formula & space group & case & method & result \\
\hline
Sc4ZrO & No. 15 & (001) facet, terminated by a half-occupied layer of O, with Sc beneath & r2SCAN & surface energy 1.41 J/m2 \\
aluminum monosulfide & No. 58 & - & r2SCAN & lowest optical phonon at the zone centre (negative if imaginary) 80.60 cm⁻¹; mean electronic relative permittivity 5.289; long-wavelength refractive index (mean over directions) 2.300 \\